compound	symmetry	measured	functional	result
FeMg3O4	P21/m, monoclinic	-	r2SCAN+U shifted to the HSE06 gap	refractive index at 589 nm (at 23° from c) 1.84; refractive index at 589 nm (along b) 1.85; refractive index at 589 nm (at 34° from a) 1.86
P2Rb2Ti	Ibam, orthorhombic	-	r2SCAN+rVV10 shifted to the HSE06 gap	refractive index at 589 nm (along a) 2.85; refractive index at 589 nm (along b) 2.67; refractive index at 589 nm (along c) 1.75
Ba2CdBr6	P21/c	-	r2SCAN+rVV10 shifted to the HSE06 gap	refractive index at 589 nm (along a) 1.93; refractive index at 589 nm (along b) 1.95; refractive index at 589 nm (perpendicular to the ab plane) 1.95
Bi2Pb4S7	R-3m, rhombohedral	-	r2SCAN+rVV10 shifted to the HSE06 gap	refractive index at 589 nm (across c) 4.67; refractive index at 589 nm (along c) 4.66
Cl6KPuRb	P-31c, trigonal	-	r2SCAN+rVV10 shifted to the HSE06 gap	refractive index at 589 nm (across c) 1.68; refractive index at 589 nm (along c) 1.65
I2O8Pu	P21/c, monoclinic	-	r2SCAN+rVV10 shifted to the HSE06 gap	refractive index at 589 nm (at 58° from a) 1.97; refractive index at 589 nm (along b) 2.15; refractive index at 589 nm (at 30° from c) 2.15
Ca3As2F	C2/c	-	r2SCAN shifted to the HSE06 gap	refractive index at 589 nm (along b) 2.71; refractive index at 589 nm (at 35° from c) 2.77; refractive index at 589 nm (at 45° from a) 3.28
moly disulfide (MoS2)	P-6m2, hexagonal	MoS2 (2H, P63/mmc): refractive index 4.336 (at 852 nm, in the basal plane); MoS2 (molybdenite, P63/mmc): refractive index 4.7 (at 589.3 nm)	r2SCAN+rVV10 shifted to the HSE06 gap	refractive index at 589 nm (across c) 4.90; refractive index at 589 nm (along c) 3.04
C4H14I6N2Pb	P21/c, monoclinic	-	r2SCAN shifted to the HSE06 gap with spin–orbit coupling	refractive index at 589 nm (at 28° from c) 2.21; refractive index at 589 nm (along b) 2.26; refractive index at 589 nm (at 20° from a) 2.36
Cs3Mo4O16P3	P1, triclinic	-	r2SCAN+U shifted to the HSE06 gap	refractive index at 589 nm (at 47° from b) 1.60; refractive index at 589 nm (at 30° from a) 1.69; refractive index at 589 nm (at 44° from b) 1.74
AlAsCdSe	R3m, rhombohedral	-	r2SCAN+rVV10 shifted to the HSE06 gap	refractive index at 589 nm (across c) 2.99; refractive index at 589 nm (along c) 3.03
Br6CoPu	C2/m, monoclinic	-	r2SCAN+U+rVV10 shifted to the HSE06 gap	refractive index at 589 nm (along b) 2.10; refractive index at 589 nm (along a) 2.11; refractive index at 589 nm (along c) 2.56
Ra2CuHgO4	P4/mmm	-	r2SCAN shifted to the HSE06 gap	refractive index at 589 nm (across c) 2.51; refractive index at 589 nm (along c) 2.23
BaFe2S3	Pm, monoclinic	-	r2SCAN shifted to the HSE06 gap	refractive index at 589 nm (at 35° from c) 2.76; refractive index at 589 nm (at 51° from a) 3.70; refractive index at 589 nm (along b) 3.83
CaFeH8Zn2	P-3, trigonal	-	r2SCAN shifted to the HSE06 gap	refractive index at 589 nm (across c) 2.30; refractive index at 589 nm (along c) 2.29
SrCrTeO6	P312	-	r2SCAN shifted to the HSE06 gap	refractive index at 589 nm (across c) 2.02; refractive index at 589 nm (along c) 1.89